* KNbB₂O₆ (#9): PBEsol, harmonic ratio of upper to lower edge frequency of the lowest phonon band gap (PBEsol, 1 if no gap) 1.25, ZPE (PBEsol) 92.9 meV/atom, vibrational entropy at 298 K (PBEsol) 196 J/(mol K)
* Sc₃GaN₄ (#8): PBEsol direction-averaged CLTE at 300 K 4.132 ×10⁻⁶ K⁻¹, mean Gruneisen parameter ⟨γ⟩ (300 K) 0.776, Cp at 300 K 150.00 J/(mol K), standard entropy at 298.15 K 136.08 J/(mol K)
* Li₄UO₅ (#87): r2SCAN+U, harmonic upper limit over lower limit of the lowest-frequency gap in the r2SCAN+U phonon spectrum (set to 1 without a gap) 1, r2SCAN+U ZPE 62.6 meV/atom, r2SCAN+U vibrational entropy S_vib at 298 K 192 J/(mol K), r2SCAN+U harmonic constant-volume heat capacity at 298 K 197 J/(mol K)
* rutile GeO2 (P42/mnm), at 12 GPa: PBEsol standard entropy at 298.15 K 40.32 J/(mol K); vs experiment: GeO2 (crII, P42/mnm) at ambient pressure: standard entropy 39.71 J/(mol K) (298.15 K)
* LiOH (lithium hydroxide) (#142): PBEsol, harmonic ratio of upper to lower edge frequency of the lowest phonon band gap (PBEsol, 1 if no gap) 3.62, ZPE (PBEsol) 146.3 meV/atom, vibrational entropy at 298 K (PBEsol) 37.8 J/(mol K); vs experiment: LiOH (tetragonal, P4/nmm): standard entropy 42.8 J/(mol K) (298 K)
* B2 HfRu (Pm-3m): PET-OMAD-S (machine-learned potential) direction-averaged CLTE at 300 K 6.723 ×10⁻⁶ K⁻¹, mean Gruneisen parameter ⟨γ⟩ (300 K) 1.656, Cp at 300 K 47.98 J/(mol K), standard entropy at 298.15 K 68.00 J/(mol K)
* CsCl-type LiAg (#221): PBEsol direction-averaged CLTE at 300 K 31.97 ×10⁻⁶ K⁻¹, mean Gruneisen parameter ⟨γ⟩ (300 K) 1.940, Cp at 300 K 47.40 J/(mol K), standard entropy at 298.15 K 67.46 J/(mol K)
* MgSi(OH)₆ (#146): r2SCAN+D3, harmonic r2SCAN first phonon gap ω_top/ω_bottom (no gap = 1) 1.04, phonon zero-point energy computed with the r2SCAN functional 187.2 meV/atom, r2SCAN phonon entropy Sph(298 K) 137 J/(mol K), harmonic vibrational heat capacity at 298 K calculated with r2SCAN 172 J/(mol K)
* CaMg2Bi2 (P-3m1): PET-OMAD-S (machine-learned potential) lowest optical-branch frequency at the BZ center (negative for an imaginary mode) 57.94 cm-1, direction-averaged CLTE at 300 K 18.39 ×10⁻⁶ K⁻¹, CTE perpendicular to c at 300 K 14.06 ×10⁻⁶ K⁻¹, linear thermal expansion coefficient parallel to the c axis at 300 K 27.06 ×10⁻⁶ K⁻¹, mean Gruneisen parameter ⟨γ⟩ (300 K) 1.458, Cp at 300 K 122.45 J/(mol K)
* Ag₂SeO₄ (silver selenate) (#70): self-consistent phonons (a learned potential corrected by r2SCAN, on DFT's structure as the potential relaxed it when warm) temperature above which the structure is dynamically stable by SCPH with a machine-learning potential corrected to r2SCAN 0.0 K, static-limit frequency of the lowest-lying mode that doubles the unit cell, from SCPH at 300 K with a machine-learned potential corrected to the r2SCAN level 20 cm-1, static frequency of the lowest Γ-point optical phonon at 300 K from SCPH with an r2SCAN-corrected potential 35 cm-1, lowest static phonon frequency in the supercell at 300 K (SCPH, r2SCAN-corrected potential) 20 cm-1, vibrational entropy at 300 K by SCPH in a potential corrected to r2SCAN 206.5 J/(mol K), vibrational free energy at 300 K from SCPH with an r2SCAN-corrected potential 5.1 meV/atom; vs experiment: standard entropy 248.5 J/(mol K) (298 K)
* Sc₄SbP₃ (#221): PBEsol direction-averaged CLTE at 300 K 10.70 ×10⁻⁶ K⁻¹, mean Gruneisen parameter ⟨γ⟩ (300 K) 1.576, Cp at 300 K 183.68 J/(mol K), standard entropy at 298.15 K 214.64 J/(mol K)
* YPd₂Si₂ (#139): PET-OMAD-S (machine-learned potential) lowest optical-branch frequency at the BZ center (negative for an imaginary mode) 107.2 cm-1, direction-averaged CLTE at 300 K 11.09 ×10⁻⁶ K⁻¹, mean Gruneisen parameter ⟨γ⟩ (300 K) 1.930, Cp at 300 K 116.05 J/(mol K), standard entropy at 298.15 K 153.35 J/(mol K)